We ran r2SCAN on PtCs₂C₂ (No. 164) and found that its cell volume is 149.2 Å³ and its number of atoms in the cell is 5.
When CaSr₂As₄ (No. 43) is calculated with r2SCAN+rVV10, the unit cell volume (56 atoms) is 1515 Å³.